Calculations on Sc3GaAl2N6 (P3m1, No. 156) with DFT-r2SCAN (remark: without LO-TO splitting) yield a top optical phonon of 793 cm-1.